DFT results

| crystal | symmetry | observed | theory | remark | result |
|---|---|---|---|---|---|
| MgCl2·6H2O | C2/m | density 1.604 g/cm³ (bischofite) | r²SCAN+rVV10 | - | density 1.67 g/cm³ |
| a-As-S-Sb (40 at.% S and 9 at.% Sb, balance As) | - | - | a learned potential | - | density 3.693 g/cm³; number density 35.878 atoms/nm³; mean coordination 2.610 |
| Fe-B-Co-Si metallic glass (16 at.% B, 12 at.% Co and 10 at.% Si, balance Fe) | - | - | DFT (r2SCAN) | a learned potential made the glass | density 7.18 g/cm³ |
| Ti₃Hf₂ScN₆ | No. 12 | - | DFT (r2SCAN) | - | density 8.29 g/cm³; cohesive energy 6.93 eV/atom; states at Fermi level 0.358 per eV per atom |
| AlZnEr | No. 186 | - | DFT (r2SCAN) | - | density 7.21 g/cm³; energy above competing phases -13 meV/atom; states at Fermi level 0.16 per eV per atom |
| Co-Fe-Nb-Ta metallic glass (21 at.% Fe, 17 at.% Nb and 7 at.% Ta, balance Co) | - | - | DFT (r2SCAN) | a learned potential made the glass | density 9.472 g/cm³; mean coordination 12.635; mean bond length 2.637 Å; formation energy 0.065 eV/atom |
| SnNi₂Sc₂Te | No. 115 | - | r²SCAN+rVV10 | - | density 6.74 g/cm³; energy above competing phases 11 meV/atom; cohesive energy 4.92 eV/atom |
| IrP₂O₅ | No. 12 | - | r²SCAN+rVV10 | - | density 5.28 g/cm³; energy above competing phases 157 meV/atom; cohesive energy 5.35 eV/atom |